Crystal & Symmetry & Theory & Calculated energy band gap [eV] & expt. \\
\hline
gamma-silicon nitride & No. 227 & DFT-PBEsol & 3.3 & band gap = 4.8 eV (c (cubic)) \\
Cu2Ba3O5 & No. 71 & HSE12s+SOC & 0.0 & - \\
UTl2Br6 & No. 2 & DFT-HSE06 & 3.0 & - \\
LiCd2InSe4 & Cm & DFT-HSE06 & 1.7 & - \\